Computed values

Q: What does r2SCAN+rVV10 shifted to the HSE06 gap give for zirconium tin selenide (ZrSnSe₃) in Pnma?
A: The refractive index n_a at 589 nm is 3.81, the refractive index for 589 nm light polarised parallel to the b-axis is 4.38 and the index of refraction for c-polarized light (589 nm) is 3.76.

Task: estimate the r2SCAN shifted to the HSE06 gap result for Li3Sc2(PO4)3 in P21/c.
Answer: refractive index for 589 nm light polarised parallel to the b-axis 1.63, 589 nm refractive index along an indicatrix axis inclined at 20° to a 1.64 and principal refractive index at 589 nm (axis inclined 56° to c) 1.65

Task: estimate the r2SCAN+rVV10 shifted to the HSE06 gap result for Sr₃EuN₂I₂ in P3m1.
Answer: ordinary refractive index at 589 nm 2.25 and index of refraction for c-polarized light (589 nm) 2.49

Q: What does r2SCAN+rVV10 shifted to the HSE06 gap give for rubidium copper hafnium telluride (Rb₂Cu₂HfTe₄) in C222?
A: The refractive index n_a at 589 nm is 2.93, the refractive index for 589 nm light polarised parallel to the b-axis is 2.78 and the index of refraction for c-polarized light (589 nm) is 2.91.

Task: estimate the r2SCAN shifted to the HSE06 gap result for Ag₆Se₂S in P4₂/mnm.
Answer: ordinary refractive index at 589 nm 3.54 and index of refraction for c-polarized light (589 nm) 3.80

Task: estimate the r2SCAN+rVV10 shifted to the HSE06 gap result for cesium scandium neptunium selenide (Cs₃Sc₂NpSe₆) in C2/m.
Answer: n(589 nm, E ⊥ ab) 2.44, 589 nm refractive index along an indicatrix axis inclined at 8° to a 2.80 and 589 nm refractive index along an indicatrix axis inclined at 8° to b 2.97

Task: estimate the r2SCAN+rVV10 shifted to the HSE06 gap result for RbGeAs in R3m.
Answer: ordinary refractive index at 589 nm 4.01 and index of refraction for c-polarized light (589 nm) 2.77

Q: What does r2SCAN+U+rVV10 shifted to the HSE06 gap give for TlMnSbCl₆ in P312?
A: The ordinary refractive index at 589 nm is 2.09 and the index of refraction for c-polarized light (589 nm) is 2.06.

Q: What does r2SCAN+rVV10 shifted to the HSE06 gap give for cesium potassium zinc chloride (Cs₃KZn₂Cl₈) in P-3m1?
A: The ordinary refractive index at 589 nm is 1.63 and the index of refraction for c-polarized light (589 nm) is 1.66.

Task: estimate the r2SCAN+rVV10 shifted to the HSE06 gap result for barium aluminum sulfide (BaAl₂S₄) in Cccm.
Answer: refractive index n_a at 589 nm 2.13, refractive index for 589 nm light polarised parallel to the b-axis 2.09 and index of refraction for c-polarized light (589 nm) 2.10

Q: What does r2SCAN shifted to the HSE06 gap give for Li₄P₄O₈N₄H₄·4H₂O in P-1?
A: The principal refractive index at 589 nm (axis inclined 35° to c) is 1.55, the 589 nm refractive index along an indicatrix axis inclined at 25° to b is 1.56 and the 589 nm refractive index along an indicatrix axis inclined at 24° to a is 1.58.

Q: What does r2SCAN+rVV10 shifted to the HSE06 gap give for C₇H₁₁ClN₂OS in C2?
A: The n(589 nm) nearly ⊥ ab is 1.59, the refractive index for 589 nm light polarised parallel to the b-axis is 1.78 and the 589 nm refractive index along an indicatrix axis inclined at 7° to a is 1.83.

Q: What does r2SCAN shifted to the HSE06 gap + SOC give for thallium indium aluminum bromide (TlInAl₂Br₈) in R-3?
A: The ordinary refractive index at 589 nm is 1.97 and the index of refraction for c-polarized light (589 nm) is 1.99.

Q: What does r2SCAN+rVV10 shifted to the HSE06 gap give for TlRe₃S₄Cl₂ in P-1?
A: The 589 nm refractive index along an indicatrix axis inclined at 33° to b is 3.04, the principal refractive index at 589 nm (axis inclined 39° to c) is 3.08 and the 589 nm refractive index along an indicatrix axis inclined at 19° to a is 3.24.

Task: estimate the r2SCAN+rVV10 shifted to the HSE06 gap result for cesium lithium thorium bromide (CsLiThBr₆) in P-31c.
Answer: ordinary refractive index at 589 nm 1.74 and index of refraction for c-polarized light (589 nm) 1.73

Task: estimate the r2SCAN+rVV10 shifted to the HSE06 gap result for CsBSe₂ in C2/c.
Answer: index of refraction for 589 nm light polarized perpendicular to the bc-plane 2.08, refractive index for 589 nm light polarised parallel to the b-axis 2.13 and index of refraction for c-polarized light (589 nm) 2.30

Q: What does r2SCAN shifted to the HSE06 gap give for Pb₂B₂S₅ in P4₁2₁2?
A: The ordinary refractive index at 589 nm is 3.06 and the index of refraction for c-polarized light (589 nm) is 2.97.

Q: What does r2SCAN+rVV10 shifted to the HSE06 gap give for cesium rubidium zinc arsenide (CsRbZn₂As₂) in P-3m1?
A: The ordinary refractive index at 589 nm is 3.47 and the index of refraction for c-polarized light (589 nm) is 2.44.

Q: What does r2SCAN+U shifted to the HSE06 gap give for cobalt titanium fluoride (CoTiF₆) in C2/m?
A: The 589 nm refractive index along an indicatrix axis inclined at 20° to a is 1.61, the principal refractive index at 589 nm (axis inclined 14° to c) is 1.62 and the refractive index for 589 nm light polarised parallel to the b-axis is 1.63.

Task: estimate the r2SCAN+rVV10 shifted to the HSE06 gap result for silver osmium chloride (Ag₂OsCl₆) in R-3.
Answer: ordinary refractive index at 589 nm 2.16 and index of refraction for c-polarized light (589 nm) 2.20

Task: estimate the r2SCAN shifted to the HSE06 gap result for Na₂Sn(C₂O₄)₂ in C2/c.
Answer: principal refractive index at 589 nm (axis inclined 47° to c) 1.67, refractive index for 589 nm light polarised parallel to the b-axis 1.77 and 589 nm refractive index along an indicatrix axis inclined at 29° to a 1.80

Task: estimate the r2SCAN shifted to the HSE06 gap result for LaAg2O4 in C2/c.
Answer: 589 nm refractive index along an indicatrix axis inclined at 20° to a 2.08, principal refractive index at 589 nm (axis inclined 23° to c) 2.36 and refractive index for 589 nm light polarised parallel to the b-axis 2.80

Task: estimate the r2SCAN shifted to the HSE06 gap + SOC result for RbSrSbCl6 in P312.
Answer: ordinary refractive index at 589 nm 1.86 and index of refraction for c-polarized light (589 nm) 1.83

Task: estimate the r2SCAN+rVV10 shifted to the HSE06 gap result for C11H11Cl2N3O3 in P-1.
Answer: 589 nm refractive index along an indicatrix axis inclined at 39° to b 1.52, principal refractive index at 589 nm (axis inclined 25° to c) 1.90 and 589 nm refractive index along an indicatrix axis inclined at 36° to a 2.15

Q: What does r2SCAN+rVV10 shifted to the HSE06 gap give for C₂H₅Cl in P2₁/c?
A: The principal refractive index at 589 nm (axis inclined 55° to c) is 1.54, the refractive index for 589 nm light polarised parallel to the b-axis is 1.58 and the 589 nm refractive index along an indicatrix axis inclined at 22° to a is 1.66.

Task: estimate the r2SCAN+rVV10 shifted to the HSE06 gap result for C15H15FN2OS in Cc.
Answer: 589 nm refractive index along an indicatrix axis inclined at 4° to a 1.58, refractive index for 589 nm light polarised parallel to the b-axis 1.98 and n(589 nm) nearly ⊥ ab 2.14

Task: estimate the r2SCAN+U shifted to the HSE06 gap result for iron indium oxide (FeInO₃) in Pnma.
Answer: refractive index n_a at 589 nm 2.37, refractive index for 589 nm light polarised parallel to the b-axis 2.32 and index of refraction for c-polarized light (589 nm) 2.35

Task: estimate the r2SCAN shifted to the HSE06 gap result for copper fluoride (CuF₂) in Pbca.
Answer: refractive index n_a at 589 nm 1.68, refractive index for 589 nm light polarised parallel to the b-axis 1.73 and index of refraction for c-polarized light (589 nm) 1.56

Q: What does r2SCAN shifted to the HSE06 gap give for KBaAsO₄ in Pnma?
A: The refractive index n_a at 589 nm is 1.73, the refractive index for 589 nm light polarised parallel to the b-axis is 1.71 and the index of refraction for c-polarized light (589 nm) is 1.72.

Task: estimate the r2SCAN shifted to the HSE06 gap result for Na2AgNpO6 in C2/m.
Answer: index of refraction for 589 nm light polarized perpendicular to the bc-plane 2.12, refractive index for 589 nm light polarised parallel to the b-axis 3.08 and index of refraction for c-polarized light (589 nm) 3.16

Q: What does r2SCAN+rVV10 shifted to the HSE06 gap give for TaHS₂ in R3m?
A: The ordinary refractive index at 589 nm is 3.35 and the index of refraction for c-polarized light (589 nm) is 2.91.

Task: estimate the r2SCAN+rVV10 shifted to the HSE06 gap result for gadolinium yttrium bromide (GdYBr₃) in C2/m.
Answer: 589 nm refractive index along an indicatrix axis inclined at 8° to a 2.05, n(589 nm) nearly ⊥ ab 2.87 and refractive index for 589 nm light polarised parallel to the b-axis 2.81